First-principles data

Si4GeC3 (space group P-43m) by HSE03 => unit cell volume (8 atoms) 101.0 Å³
Ti3CBi (space group Cmcm) by DFT (r2SCAN) => cell volume (Z = 4) 323.4 Å³
HfTe5 (space group Cmcm) by DFT (LDA) => volume of the unit cell (24 atoms) 760.6 Å³, volume per atom 31.69 Å³
matlockite (PbClF) by PBE0 => conventional cell volume (6 atoms) 123.9 Å³
ZrSiO4 (space group Cmmm) by PBEsol+U => volume of the unit cell (12 atoms) 123.3 Å³
zinc-blende VN by TPSS => unit-cell volume 88.22 Å³, number of formula units Z 4
Ti4RhCo (space group P4/mmm) by DFT (PBEsol) => unit cell volume 85.87 Å³, number of atoms in the cell 6, volume per atom 14.31 Å³
orthorhombic LaTaO4 by MACE-MPA-0 (machine-learned potential) => conventional cell volume (24 atoms) 337.7 Å³
Sc2FeRh5B2 (space group P4/mbm) by DFT (r2SCAN) => conventional cell volume (Z = 2) 261.8 Å³
Ba2SeTe (space group R-3m) by PET-OMAD-S (machine-learned potential) => unit cell volume (hexagonal axes) 461.2 Å³, number of formula units Z 3, volume per atom 38.44 Å³
TaCoGe (space group P4/nmm) by r²SCAN+rVV10 => unit-cell volume 83.07 Å³, number of atoms in the cell 6, volume per atom 13.85 Å³
Li2SiO3 (space group Cc) by DFT (r2SCAN) => unit cell volume 234.2 Å³, number of formula units Z 4, volume per atom 9.760 Å³